ScFe4B4 (scandium iron boride) (space group P21/m) | DFT-r2SCAN | Fermi-level density of states 0.47 per eV per atom
Y4PdZn (space group F-43m), (100) surface | DFT-r2SCAN | surface energy σ 1.15 J/m²
β-Ga2O3 (space group C2/m), interstitial Ag atom | r2SCAN with HSE06 band edges | no. of unpaired electrons for defect charge +3 0.00 | no. of unpaired electrons for defect charge +2 1 | no. of unpaired electrons for defect charge +1 0.00
CaGeSiO5 (space group C2/c), Si vacancy, in the growth that favours it most | r2SCAN with HSE06 band edges (remark: further charges may be stable) | formation energy at the VBM for charge state -2 11.00 eV | formation energy at the VBM for charge state -3 14.08 eV | formation energy at the VBM for charge state -4 17.63 eV
intermetallic Li2PtAl2 (space group R-3m) | DFT-r2SCAN | number of electrons in occupied 5d states per Pt atom 9.1 | occupied Pt 5d band center relative to the Fermi level -4.01 eV | number of electrons in occupied 3p states per Al atom 2.5 | occupied Al 3p band center relative to the Fermi level -3.20 eV
InHf3N2 (indium hafnium nitride) (space group P63/mmc) | DFT-HSE06 | theoretical E_gap 0.00 eV
AgVS2 (silver vanadium sulfide) (space group P63/mmc) | DFT-r2SCAN | K/G 2.10 | longitudinal wave speed cL 4.78 km s⁻¹ | shear wave velocity 2.58 km s⁻¹ | mean sound velocity vm 2.88 km s⁻¹ | Debye temperature (ΘD) 330 K | minimum lattice thermal conductivity 0.82 W/m·K
NiTl2OsO6 (nickel thallium osmium oxide) (space group Fm-3m) | DFT-r2SCAN (remark: not the ground state) | unit cell dimension a 7.928 Å
Ba2Cu3AuAs4 (barium copper gold arsenide) (space group P-4m2) | DFT-r2SCAN (remark: metallic, and in good metals electrons carry most of the heat) | K/G 2.32 | longitudinal wave speed cL 3.91 km s⁻¹ | shear wave velocity 2.05 km s⁻¹ | mean sound velocity vm 2.29 km s⁻¹ | Debye temperature (ΘD) 248 K | minimum lattice thermal conductivity 0.59 W/m·K
ordered In0.25Ga0.5Al0.25P (space group P-42m) | DFT-r2SCAN | volume 21.6 Å³ per atom
Pt7InSi2 (platinum indium silicide) (space group I4/mmm) | DFT-r2SCAN | Pt 5d contribution to N(EF) in states per eV per Pt atom 0.23 | In 5s contribution to N(EF) in states per eV per In atom 0.060 | In 5p contribution to N(EF) in states per eV per In atom 0.18 | Si 3p contribution to N(EF) in states per eV per Si atom 0.18
HgInAlTe4 (mercury indium aluminum telluride) (space group I-4) | r2SCAN+rVV10 shifted to the HSE06 gap | zero-frequency electronic refractive index 2.98 | optical permittivity ε_opt 8.86 | RI at 589 nm 3.59 | optical birefringence (λ → ∞) 0.090 | birefringence Δn at 589 nm 0.150 | photon energy at which the direct absorption coefficient reaches 1 μm⁻¹ 1.83 eV
ScO (scandium oxide) (space group Pmmn) | DFT-r2SCAN | energy of the highest-frequency phonon mode 65 meV
ordered W0.5Mo0.5O2 (space group Cmmm) | r2SCAN+U | crystallographic density Dx 8.07 g/cm3 | energy relative to competing phases -51 meV atom⁻¹
beta-Si3N4 (space group P63/m), interstitial P atom | r2SCAN with HSE06 band edges | full width at half maximum of the emission band at 300 K for hole capture at charge -1 0.63 eV
Ca3FeN3 (calcium iron nitride) (space group Cmcm) | DFT-PBEsol | DOS within ~0.4 eV of EF 0.454 states/eV per atom | spin polarization around the Fermi energy 2.22 %
Cs3PO4 (space group Pnma) | DFT-r2SCAN | electron m* (∥ b) 0.55 m_e | electron effective mass me* along the a direction 0.63 m_e | electron m* (∥ c) 0.67 m_e
wurtzite CdTe, interstitial Be atom | the study of a defect (r2SCAN, against HSE06's band edges) | energy of formation of the defect with the Fermi energy at the gap centre, in the growth limit that favours it 1.54 eV | midgap interstitial formation energy E_form relative to the elemental phase 1.54 eV
intermetallic Ir2TaGa (space group P4/mmm) | DFT-r2SCAN | total DOS at the Fermi energy calculated with SOC 0.37 per eV per atom
TlHoS2 (thallium holmium sulfide) (space group R-3m) | DFT-HSE06 (remark: 4f levels left out) | theoretical minimum direct band gap 3.23 eV
Sc5Sb4S(100) (space group I4/mmm), 4.0 Å film | DFT-r2SCAN | mean nearest-neighbour distance 2.736 Å | geometric slab thickness excluding atomic radii 2.871 Å | minimum interatomic distance 2.493 Å
α-Al2O3 (space group R-3c), complex formed by a Ca atom occupying an Al lattice site and an interstitial Cu atom | DFT-HSE06 (remark: Ca_Al–Cu_i(+3) may not be converged; shallow levels aren't counted) | max. stable charge state 3 e
ordered Hf0.5Zr0.5In (space group P4/mmm) | DFT-r2SCAN | ρ × λ (worst axis) 16.2 ×10⁻¹⁶ Ω m²
intermetallic CoRu5Al6 (space group Immm) | DFT-r2SCAN | average Bader volume per Co atom 15.9 Å3 | average Bader volume per Ru atom 22.0 Å3 | average Bader volume per Al atom 5.0 Å3